DFT results

crystal, space group, case, functional, result
MgAl₆O₁₀, #8, -, r2SCAN, E_form -3.2 eV atom⁻¹
VCo₃, #194, "-3% biaxial strain in the (10-10) plane, other dimensions held", r2SCAN, density of states N(E) averaged over approximately EF ± 0.4 eV 0.744 states/eV per atom; strain energy 43.11 meV atom⁻¹; average in-plane stress (tensile positive) -23.71 GPa
Sc₂C (011̄1) (P3̄m1) on SiGe (110) (F4̄3m), -, -, r2SCAN+rVV10, shortest interatomic distance across the interface 1.90 Å; interface dipole -1.58 eV
TiPdGe, #189, "+3.6% biaxial strain in the (0001) plane, other dimensions held", LDA, density of states N(E) averaged over approximately EF ± 0.2 eV 0.515 states/eV per atom; strain energy 42.97 meV atom⁻¹; average in-plane stress (tensile positive) 11.79 GPa